SnCsBrCl2 (I4/mcm) by r²SCAN+rVV10 -> hole effective mass in the ab plane 0.19 m_e, m*_h,∥c 0.080 m_e
MgBa4Ge2N6 (Fddd) by r2SCAN meta-GGA -> effective mass of holes in the b direction 1.5 m_e, hole mass along the a-axis 3.8 m_e, m*_h,∥c 7.8 m_e
nickel orthotellurate (Ni3TeO6) (R-3) by r²SCAN+U -> hole effective mass in the ab plane 9.2 m_e, m*_h,∥c 8.6 m_e
C15H11NO3 (P-1) by r²SCAN+rVV10 -> effective mass of holes at an angle of 4° to [10−1] 1.3 m_e, effective hole mass at 17 degrees from the direction perpendicular to the a–c plane 5.4 m_e